distorted rutile molybdenum(IV) oxide | LAK | cell volume V (Z = 4) 136.3 Å³
mercury(I) bromide (HgBr) in I4/mmm | PET-OMAD-S+D3(BJ) (machine-learned potential) | cell volume V (8 atoms) 220.1 Å³
In5Ga2AlAs8 in P-4 | hybrid DFT (HSE06) | cell volume V (16 atoms) 419.5 Å³
FeRhIrAl in F-43m | DFT (r2SCAN) | cell volume V 215.0 Å³ | number of atoms in the cell 16 | volume per atom 13.44 Å³
Fr3InAs2 in Ibam | r2SCAN+rVV10 | cell volume V 998.2 Å³ | number of formula units Z 4 | volume per atom 41.59 Å³
BaCaAs12 in Pm | DFT (r2SCAN) | cell volume V 346.7 Å³ | number of formula units Z 1
ordered GaSe0.5S0.5 in P-3m1 | r2SCAN+rVV10 | cell volume V 184.4 Å³ | number of atoms in the cell 8 | volume per atom 23.05 Å³
sodium sulphite (Na2SO3) in P-3 | PET-MAD (a learned potential that was trained on r2SCAN), at its own relaxed structure and not DFT's | cell volume V (12 atoms) 153.6 Å³
ordered Co2Si0.25Ge0.75 in Imm2 | MACE-MPA-0 (machine-learned potential) | cell volume V (24 atoms) 275.0 Å³
(CH3OF)(HCl) in P21 | r2SCAN+D4 | cell volume V (16 atoms) 181.1 Å³
ordered TiTe1.5S0.5 in Pm | r2SCAN+rVV10 | cell volume V 154.7 Å³ | number of atoms in the cell 6
TiTaNi2Si4 in Pmm2 | hybrid DFT (HSE06) | cell volume V (8 atoms) 106.3 Å³
LiTm2PS2 in R3m | DFT (r2SCAN) | cell volume V (hexagonal axes) 778.7 Å³ | number of formula units Z 6
gadolinium(III) oxide (Gd2O3) in P6/mmm | DFT (PBEsol) | cell volume V 95.73 Å³ | number of atoms in the cell 5 | volume per atom 19.15 Å³
NaCaLaBr6 in P3 | hybrid DFT (HSE06) | cell volume V (9 atoms) 255.3 Å³ | volume per atom 28.37 Å³
TiRuCoGa in F-43m | BEEF-vdW | cell volume V 213.8 Å³ | number of atoms in the cell 16
KAg2BiCl6 in R-3 | DFT (PBEsol) | cell volume V (hexagonal axes) 903.1 Å³ | number of atoms in the cell 30
HfTiPd4 in Cmmm | MACE-MPA-0 (machine-learned potential) | cell volume V 198.1 Å³ | number of formula units Z 2
CaH4As2O8 in P-1 | DFT (r2SCAN) | cell volume V (30 atoms) 325.8 Å³ | volume per atom 10.86 Å³
Ga5PBi3Sb in Imm2 | hybrid DFT (HSE06) | cell volume V (20 atoms) 575.7 Å³ | volume per atom 28.78 Å³
YPd2Ge2 in I4/mmm | GAM | cell volume V 187.4 Å³ | number of atoms in the cell 10
Fe3Se3S in R-3m | DFT (PBEsol) (remark: doubtful) | cell volume V (hexagonal axes) 687.9 Å³ | number of formula units Z 6
Fe6Ge5 in C2/m | DFT (r2SCAN) | cell volume V 580.4 Å³ | number of formula units Z 4 | volume per atom 13.19 Å³
AgBiPdF6 in P42nm | DFT (r2SCAN) | cell volume V 297.4 Å³ | number of atoms in the cell 18
In4AlGa3N8 in Pm | DFT (PBE) | cell volume V (16 atoms) 218.9 Å³
Ca2HfO4 in P4122 | DFT (r2SCAN) | cell volume V 411.6 Å³ | number of formula units Z 4
Ni2Pt3 in P-1 | DFT (r2SCAN) | cell volume V (Z = 8) 551.2 Å³ | volume per atom 13.78 Å³
CaNi4Mn3O8 in R-3m | DFT (r2SCAN) | cell volume V (hexagonal axes, Z = 3) 484.3 Å³
VNi8 in I4/mmm | DFT (PBEsol) | cell volume V 189.0 Å³ | number of atoms in the cell 18
GaVO4 in P2/c | PET-MAD-S 1.6 (machine-learned potential) | cell volume V 115.7 Å³ | number of formula units Z 2
Ag4Hg2Sn2Se3S5 in P1 | SevenNet-0 (machine-learned potential) | cell volume V 430.6 Å³ | number of atoms in the cell 16
H-phase Ti2AlC | PET-OMAD-S (machine-learned potential) | cell volume V 108.9 Å³ | number of atoms in the cell 8 | volume per atom 13.61 Å³